Computed values

| Compound | Space group | Method | Volume of the conventional unit cell [Å³] | Number of atoms in the cell |
|---|---|---|---|---|
| monoclinic N2 Sr3 | C2/m, monoclinic | PBEsol | 621.3 | 30 |